| Crystal | Symmetry | Functional | Remark | Result |
|---|---|---|---|---|
| CuIn3Si2 | P63/mmc | r2SCAN meta-GGA | - | unit cell volume (Z = 2) 280.7 Å³; volume per atom 23.39 Å³ |
| La2IrAg | R-3m | r2SCAN meta-GGA | - | unit cell volume (hexagonal axes, 12 atoms) 347.5 Å³; volume per atom 28.96 Å³ |
| Ti2V3C4 | C2/m | SOGGA | - | unit cell volume 179.7 Å³; number of atoms in the cell 18 |
| Mg2Cd3O5 | Imm2 | DFT-LDA | - | unit cell volume 280.1 Å³; number of formula units Z 2 |
| Ta2W5 | I4/mmm | r2SCAN meta-GGA | - | unit cell volume 229.3 Å³; number of formula units Z 2; volume per atom 16.38 Å³ |
| TiIrRh2 | P4/mmm | HSE06 hybrid DFT | - | unit cell volume (Z = 1) 55.43 Å³ |
| GaAlIn2N4 | Pc | r2SCAN meta-GGA | - | unit cell volume 208.2 Å³; number of formula units Z 2 |
| Sc2SnTe | P63/mmc | r2SCAN+rVV10 | - | unit cell volume 204.2 Å³; number of formula units Z 2 |
| Hf2Si | I4/mcm | GGA-PBE | - | unit cell volume 224.9 Å³; number of formula units Z 4; volume per atom 18.74 Å³ |
| ScInAu2O6 | P2/m | r2SCAN meta-GGA | - | unit cell volume (Z = 1) 130.9 Å³; volume per atom 13.09 Å³ |
| HfIr | P4/mmm | mBEEF | - | unit cell volume (2 atoms) 33.28 Å³ |
| Ca6Ni2In | Immm | r2SCAN meta-GGA | - | unit cell volume (36 atoms) 1028 Å³; volume per atom 28.55 Å³ |
| NbPtGa | F-43m | r2SCAN meta-GGA | - | unit cell volume (12 atoms) 219.0 Å³ |
| Ta2Nb2Si3Ge | Pm | MACE-MPA-0 (machine-learned potential) | doubtful: it relaxed to a cell whose proportions differ from the given one's by over 8% | unit cell volume 129.4 Å³; number of formula units Z 1 |
| Cd6S5Te | P3m1 | PET-OMat-S (machine-learned potential) | - | unit cell volume 332.4 Å³; number of atoms in the cell 12 |
| Ca2AsN3 | Cmc21 | r2SCAN meta-GGA | - | unit cell volume (24 atoms) 364.1 Å³ |
| TaCo | P21/m | r2SCAN+rVV10 | - | unit cell volume (4 atoms) 55.82 Å³ |
| CoPdZrSi2 | F222 | HISS | - | unit cell volume 284.1 Å³; number of formula units Z 4 |
| (SeOF3)(PF6) | Pnma | HSE06+D3 | - | unit cell volume 638.9 Å³; number of atoms in the cell 48 |
| Zr5Si2As2 | Cmce | r2SCAN meta-GGA | - | unit cell volume 687.2 Å³; number of formula units Z 4 |
| Y2ScSi6 | P6/mmm | LAK | - | unit cell volume (Z = 1) 166.1 Å³ |
| ZnTa3Se6 | P6322 | r2SCAN meta-GGA | - | unit cell volume 411.8 Å³; number of atoms in the cell 20 |
| HfV2N | P4/nmm | r2SCAN-L | - | unit cell volume 102.3 Å³; number of atoms in the cell 8 |
| La2S3 | P-4m2 | r2SCAN+rVV10 | - | unit cell volume 130.1 Å³; number of formula units Z 1 |